trigonal Au3Ag4Cu2Sb3 (space group P3m1) by PBEsol => volume of the unit cell (12 atoms) 221.3 Å³, volume per atom 18.44 Å³
Zr2Pt2GaBi (space group I-42d) by PET-OMAD-S (machine-learned potential) => unit-cell volume 501.9 Å³, number of atoms in the cell 24, volume per atom 20.91 Å³
orthorhombic Ir4CuGa3 (space group Fmmm) by r²SCAN => unit cell volume 433.3 Å³, number of atoms in the cell 32, volume per atom 13.54 Å³
delafossite cuprous aluminate (space group R-3m) by PBE+D3(BJ) => unit cell volume (hexagonal axes) 120.4 Å³, number of atoms in the cell 12
trigonal Ag2TcI6 (space group P-31m) by r2SCAN+rVV10 => volume of the unit cell (Z = 1) 288.8 Å³, volume per atom 32.09 Å³
cubic Cs2RbAlF6 (space group Fm-3m) by PBEsol => unit-cell volume (40 atoms) 729.1 Å³
Pt3Li3ZnSn (space group Pmm2) by PET-OMat-S (machine-learned potential) => volume of the unit cell 122.6 Å³, number of formula units Z 1, volume per atom 15.33 Å³
galena (lead(II) sulfide) by PBE => unit-cell volume (Z = 4) 216.4 Å³, volume per atom 27.05 Å³
monoclinic lithium carbonate (space group C2/m) by SevenNet-l3i5+D3(BJ) (machine-learned potential) => unit-cell volume (Z = 4) 205.2 Å³
SrPd2Zn3 (space group P6/mmm) by r2SCAN+rVV10 => unit cell volume 108.5 Å³, number of atoms in the cell 6
trigonal In5GaP4Sb2 (space group P3m1) by PBEsol => cell volume 328.3 Å³, number of atoms in the cell 12
triclinic CuCoScF7 (space group P1) by r2SCAN+U => unit-cell volume 979.2 Å³, number of atoms in the cell 80
tetragonal NbFePtPd (space group I-4m2) by mBEEF => cell volume (Z = 2) 116.1 Å³
spinel hafnium(IV) nitride by r²SCAN => unit cell volume (Z = 8) 733.0 Å³
orthorhombic molybdenum diphosphide (space group Cmc2_1) by r²SCAN => unit cell volume (Z = 4) 177.1 Å³, volume per atom 14.76 Å³
cubic ScPtCuIn (space group F-43m) by LDA => cell volume (16 atoms) 257.5 Å³
AgAsS2 (space group P21) by PBE => cell volume 185.8 Å³, number of atoms in the cell 8, volume per atom 23.22 Å³
Cu2GaAl3P2Se4 (space group C2) by r2SCAN+rVV10 => cell volume 505.2 Å³, number of formula units Z 2
monoclinic Pb7O4(BO3)Br3 (space group C2/c) by r²SCAN => cell volume 3146 Å³, number of formula units Z 8
orthorhombic TaW3N4 (space group Pmm2) by PBEsol => cell volume 81.85 Å³, number of atoms in the cell 8, volume per atom 10.23 Å³
K3TaSeTe3 (space group R3m) by HSE06 => volume of the unit cell (hexagonal axes, 24 atoms) 930.4 Å³
tetragonal CsNa2TaS4 (space group I-42m) by r²SCAN => unit cell volume (Z = 2) 474.2 Å³
tetragonal VCoNiSi6 (space group I4mm) by PET-OMat-S (machine-learned potential) => cell volume (Z = 2) 247.5 Å³
monoclinic Y4Pd2Zn5 (space group P2/m) by r²SCAN => cell volume V 231.6 Å³, number of atoms in the cell 11, volume per atom 21.05 Å³